| Compound | Symmetry | Method | Average distance from the Rh site to its 12 nearest neighbors [angstrom] |
|---|---|---|---|
| monoclinic Rh3Ni3Cu | Cm, monoclinic | r²SCAN | 2.598 |